Computed values

LaSF (P4/nmm) by r2SCAN + spin-orbit coupling => undoped electrical conductivity over relaxation time along the a axis at 900 K 9.1e-05 ×10¹⁸ per Ω m s, σ_c/τ (undoped, 900 K) 4.2e-05 ×10¹⁸ per Ω m s